Simulation summary

r2SCAN meta-GGA predicts that RhPd2Pt9 in P4/mmm, no. 123 has a formation enthalpy of 0.0 eV/atom. r2SCAN meta-GGA gives Ti2IrCu in Fm-3m, no. 225 an unscreened Drude ħω_p of 3.58 eV, a position of the lowest plasmon resonance of 7.53 eV, a solar absorptance of an opaque sample of 44 %, a visible light transmission (VLT) through a 10 nm film of 33 % and an avg. Im ε_inter for λ from 800 to 2500 nm of 43. HSE06 hybrid DFT predicts that FeBeSi in I4mm has a theoretical energy band gap of 1.5 eV. r2SCAN meta-GGA gives NbCo2Al3 in P4/mmm a minimum cobalt–aluminum bond distance d_min of 2.44 Å and a distance between nearest niobium atoms of 2.85 Å. r2SCAN meta-GGA predicts that Ba5CaMg6 in Immm, no. 71 has a number of electrons in occupied 5p states per Ba atom of 6.0 and a centroid of the occupied Ba 5p PDOS (EF = 0) of -14.22 eV. r2SCAN meta-GGA gives Zn3Ga2O6 in R3m, no. 160 a largest eigenvalue of κ_lat (r2SCAN, phonon BTE, T = 300 K) of 11.01 W/(m K). mTASK gives wurtzite MgTe (+3% shear strain between [11-20] and [1-100]) a theoretical lowest direct bandgap of 5.322 eV. In experiments on unstrained MgTe (β, wurtzite, P63mc), the band gap is 3.49 eV (direct). r²SCAN+U predicts that Cs2Sr2PuO6 in C2/m has a zz component of the Cs electric-field-gradient tensor in its principal axis system of -16.1 ×10²¹ V/m², an asymmetry parameter of the electric field gradient at Cs of 0.16, a magnitude of the Cs quadrupole coupling constant of 1.34 MHz, a highest nuclear quadrupole resonance frequency of cesium of 0.286 MHz, a zz component of the Sr electric-field-gradient tensor in its principal axis system of 9.22 ×10²¹ V/m² and an asymmetry parameter of the electric field gradient at Sr of 0.10. r²SCAN+rVV10 predicts that Sr6RhSb2 in P-62m has a minimum strontium–rhodium bond distance d_min of 3.18 Å and a minimum strontium–antimony bond distance d_min of 3.36 Å. r²SCAN+rVV10 gives GaSiSe3 in P-31m an effective mass of electrons in the (001) plane of 0.24 m0 and a conduction-band effective mass along c of 0.33 m0. r²SCAN+U predicts that BaCuV2O7 in Pnma, no. 62 has a mass density of 4.43 g/cc and an E_compound − E_competing phases of -3 meV per atom. r2SCAN meta-GGA gives HfTi3Ru4 in Pmmm, no. 47 an unscreened plasma frequency of 4.57 eV, a root-mean-square Fermi velocity of 7.31 ×10⁵ m/s, an interconnect figure of merit ρλ of 17.5 ×10⁻¹⁶ Ω m², an ωp,min of 4.51 eV, a plasma frequency along the direction where it is highest of 4.63 eV and a figure of merit ρλ along the optimal transport axis of 17.0 ×10⁻¹⁶ Ω m². DFT (PBEsol) gives the (010) face of SnGe2SeTe2 in Cm, no. 8 (6.3 Å film) a conduction band minimum below the vacuum level of 4.3 eV. HSE06 hybrid DFT predicts that a carbon–magnesium defect pair (C_O–Mg_Zr) in monoclinic ZrO2 (remark: shallow levels aren't counted) has a most negative stable charge state of -4 e. r2SCAN meta-GGA predicts that Sc6S2OSe6 in Imm2 has a theoretical lowest direct bandgap of 2.638 eV. r2SCAN meta-GGA gives Ti2VCo in Fm-3m, no. 225 a site-projected magnetic moment of Ti of 0.11 μB, a site-projected magnetic moment of V of 1.97 μB and a site-projected magnetic moment of Co of -0.94 μB. r²SCAN with hybrid band edges predicts that the Ti0.7Sm0.3O1.85–4H-SiC interface (remark: a learned potential made the glass; this method failed a lab check: barrier for electrons; 4f levels left out) has an electron barrier from 4H-SiC into Ti0.7Sm0.3O1.85 of -0.332 eV. r2SCAN meta-GGA gives Pr2Co2SiC in Immm a worst-axis ρ0λ of 54.1 ×10⁻¹⁶ Ω m². r2SCAN meta-GGA predicts that Sc3HfHgB7 in P-3m1, no. 164 has a formation enthalpy of -0.9 eV/atom. r²SCAN+U+rVV10 shifted to the HSE06 gap gives MnGaICl4 in C2/m a b-axis refractive index at 589 nm of 1.77, a RI at 589 nm (almost normal to the bc plane) of 1.86 and a principal refractive index at 589 nm (axis inclined 8° to c) of 1.91. r2SCAN meta-GGA gives simmonsite (Na2LiAlF6) an elastic stiffness C46 of 0.7 GPa. r2SCAN meta-GGA predicts that the (100) face of Sr(SCN)2 in C2/c, no. 15 (S-terminated, with C beneath, from the bulk band edges) has a valence band maximum below the vacuum level of 6.9 eV. HSEsol gives a neutral V-on-Mo antisite in VMoMn4 in F-43m (24-atom cell) an average DOS within approximately ±0.4 eV of the Fermi level of 0.783 states/eV per atom. r2SCAN meta-GGA gives TiFeGe in Pnma, no. 62 a μ_0M_s of 0.55 T and a P(EF) of -43 %. r2SCAN meta-GGA predicts that ZrMn2C2 in P-3m1, no. 164 has a CIELAB lightness L* of 75, a CIELAB a* of 2, a colour coordinate b* of 2 and a CIELAB chroma C* of 3. r2SCAN meta-GGA gives an isolated Al impurity in half-Heusler MnAuSb (remark: it replaces Sb; with a chemical potential of 0.0 eV for the replaced atom) a solution enthalpy referenced to the pure solute element of -0.61 eV. r²SCAN+rVV10 predicts that I41/a AgTcO4(001) on I-42m Cu2ZnGeS4(001) has a W_sep of 0.71 J m-2, a minimum atom–atom distance between film and substrate of 2.05 Å and an interfacial dipole of 0.84 eV. HSE06 hybrid DFT predicts that C10H14Cd2Cl4CuN4O8 in P-1, no. 2 has a magnitude of the largest Cu magnetic moment within atomic spheres of 0.76 μB. r2SCAN meta-GGA gives BiGaTeO6 in P-31c, no. 163 a mean atoms-in-molecules (AIM) charge on Bi of 2.13 e, a mean atoms-in-molecules (AIM) charge on Ga of 2.02 e, a mean atoms-in-molecules (AIM) charge on Te of 3.42 e and a mean atoms-in-molecules (AIM) charge on O of -1.26 e. r²SCAN+rVV10 gives Tl2PbBr4 in Pbam, no. 55 a zz component of the Tl electric-field-gradient tensor in its principal axis system of 6.43 ×10²¹ V/m², an asymmetry parameter of the electric field gradient at Tl of 0.57, a zz component of the Pb electric-field-gradient tensor in its principal axis system of 8.20 ×10²¹ V/m² and an asymmetry parameter of the electric field gradient at Pb of 0.96. DFT (PBEsol) predicts that NaAlSnTe2Se2 in C2, no. 5 has an average electronic part of the relative permittivity of 6.970 and a polarization-averaged long-wavelength refractive index of 2.640. a search for surface states (r²SCAN+rVV10) predicts that CdZn2Te2S in Cmc21 (remark: may differ on a face or cut of like energy) has a theoretical energy depth to which empty surface states extend into the bandgap of 0.00 eV, a theoretical energy by which filled surface states extend into the bandgap of 0.00 eV and a theoretical total extent of surface states into the band gap of 0.00 eV.